GGA-PBE predicts that BaSi (space group Cmcm) has a unit cell volume of 254.8 Å³ and a number of formula units Z of 4.